Simulation summary

Task: estimate the r2SCAN meta-GGA result for tetragonal As4 Co1 Mn4 [I4/m, #87].
Answer: total magnetic moment 0.00 μB/formula unit

Q: What does r2SCAN meta-GGA give for tetragonal F6 Li2 Tc1 [P4$_{2}$/mnm, #136]?
A: The magnetic moment per formula unit is 0.00 μB.

Q: What does r2SCAN meta-GGA give for tetragonal Co1 Rh1 V1 [I4mm, #107]?
A: The net magnetic moment per formula unit is 1.01 μB.

Task: estimate the DFT (PBE) result for FeCo2 [P-3m1].
Answer: magnetic moment 5.84 μB per formula unit

Q: What does PBEsol+SOC give for tetragonal Ca1 Mn1 Sb2 [P4/nmm, #129]?
A: The net moment is 0.00 μB/formula unit.

Task: estimate the r2SCAN+rVV10 result for trigonal Se1 Zn1 [P$\bar{3}$m1, #164].
Answer: total spin moment per formula unit 0.00 μB

Q: What does r2SCAN+U give for orthorhombic Cu2 Fe1 O6 Sb1 [Ibca, #73]?
A: The net moment is 0.00 μB per formula unit.

Task: estimate the optPBE-vdW result for tetragonal Ba1 Co5 Mg1 P2 [P4/mmm, #123] (remark: another spin order may be lower).
Answer: magnetic moment per formula unit 2.78 μB

Q: What does r2SCAN meta-GGA give for tetragonal Mn2 Zn3 Zr1 [P4/mmm, #123] (remark: not the ground state)?
A: The magnetic moment is 7.26 μB per formula unit.

Q: What does DFT (PBEsol) give for triclinic Ca2 F7 Y1 [P$\bar{1}$, #2]?
A: The net magnetic moment is 0.00 μB per formula unit.

Task: estimate the r2SCAN meta-GGA result for B2 LiAg.
Answer: total spin moment 0.00 μB/formula unit

Q: What does HSE06 hybrid DFT give for VSn2PtS7Te [Cm] (remark: another spin order may be lower)?
A: The net moment is 1.77 μB per formula unit.

Q: What does HSE06 hybrid DFT give for monoclinic Al2 Cu1 Pd1 Zr2 [C2/m, #12] (remark: another spin order may be lower)?
A: The net moment is 2.18 μB per formula unit.

Task: estimate the r2SCAN+rVV10 result for tetragonal Ga2 Mn1 [P4/mmm, #123].
Answer: net moment 0.00 μB per formula unit

Task: estimate the r2SCAN meta-GGA result for Li7Lu3Cu2As6 [P-3m1].
Answer: net moment 0.00 μB/formula unit

Q: What does r2SCAN meta-GGA give for trigonal Lu2 Mg3 Y1 [P$\bar{3}$m1, #164]?
A: The net magnetic moment is 0.00 μB/formula unit.